Calculated properties

Ga2ZnAuSc4 (space group R-3m) / r2SCAN / unscreened free-electron (Drude) plasma energy: 3.35 eV / lowest principal unscreened plasma frequency: 3.15 eV / lowest plasmon excitation energy: 13.50 eV / absorptance averaged over the solar spectrum in the opaque limit: 47 % / visible light transmission (VLT) through a 10 nm film: 27 % / width of the energy range where the principal components of Re ε differ in sign: 0.00 eV
La3RuC4 (space group C2/m) / r2SCAN / unscreened free-electron (Drude) plasma energy: 2.67 eV / lowest principal unscreened plasma frequency: 2.05 eV / lowest plasmon excitation energy: 10.75 eV / plasmonic quality factor −ε1/ε2 at 633 nm: 0.13 / absorptance averaged over the solar spectrum in the opaque limit: 49 % / visible light transmission (VLT) through a 10 nm film: 38 %
NiGe4 (space group P4/mmm) / r2SCAN+rVV10 / unscreened free-electron (Drude) plasma energy: 7.44 eV / lowest principal unscreened plasma frequency: 6.94 eV / lowest plasmon excitation energy: 17.50 eV / plasmonic quality factor −ε1/ε2 at 633 nm: 0.31 / absorptance averaged over the solar spectrum in the opaque limit: 28 % / visible light transmission (VLT) through a 10 nm film: 14 %
Sn2RhSr (space group Cmcm) / r2SCAN / unscreened free-electron (Drude) plasma energy: 4.34 eV / lowest principal unscreened plasma frequency: 3.48 eV / lowest plasmon excitation energy: 12.78 eV / absorptance averaged over the solar spectrum in the opaque limit: 47 % / visible light transmission (VLT) through a 10 nm film: 40 % / width of the energy range where the principal components of Re ε differ in sign: 0.00 eV